First-principles data

formula  symmetry  theory  result
NbFeRhIr  I-4m2  DFT-r2SCAN  unit cell volume (8 atoms) 116.0 Å³; volume per atom 14.50 Å³
ThCr2Si2-type BaPd2As2  I4/mmm  AM05  unit cell volume (Z = 2) 205.5 Å³
ferroelectric lithium niobate  R3c  PET-OMAD-S (machine-learned potential)  conventional cell volume (hexagonal axes, Z = 6) 315.6 Å³
strontium peroxide (SrO2)  Cmcm  DFT-r2SCAN  unit cell volume 208.5 Å³; number of atoms in the cell 12
LaYPdSe3  P2_1/m  DFT-r2SCAN  cell volume V (12 atoms) 295.6 Å³
PbBi2S4  Pnma  optB88-vdW  conventional cell volume 715.1 Å³; number of formula units Z 4; volume per atom 25.54 Å³
NpCCl  C2/m  r2SCAN+rVV10  volume of the conventional unit cell (12 atoms) 246.6 Å³; volume per atom 20.55 Å³
ordered Al0.75Ga0.25N  Pm-3m  revPBE  volume of the conventional unit cell 71.11 Å³; number of atoms in the cell 8
potassium iodate (KIO3)  P6_3  DFT-r2SCAN  volume of the unit cell 239.3 Å³; number of formula units Z 2
Mg3SeTe2  P-3m1  DFT-r2SCAN  unit-cell volume 145.6 Å³; number of formula units Z 1; volume per atom 24.26 Å³
β-MnO2  P42/mnm  r2SCAN+U  volume of the unit cell 55.44 Å³; number of formula units Z 2
Hg2GeO4  Fddd  PET-OMAD-S+D3(BJ) (machine-learned potential)  volume of the conventional unit cell (Z = 8) 785.6 Å³
Pt3TeSSe4  Cm  GFN1-xTB (tight binding)  unit-cell volume (Z = 2) 353.0 Å³
Mg8S3O5  C2  DFT (LDA)  volume of the unit cell 495.2 Å³; number of atoms in the cell 32
LuLi5F8  I-4m2  rMS-RPBEl  conventional cell volume (28 atoms) 290.2 Å³
HgCd2S2Se  P3m1  DFT-r2SCAN  conventional cell volume 160.8 Å³; number of formula units Z 1; volume per atom 26.81 Å³